CaHg3Cd3O7HCl [#8] was studied in r²SCAN+rVV10, where its net magnetization equals 0.00 μ_B/atom.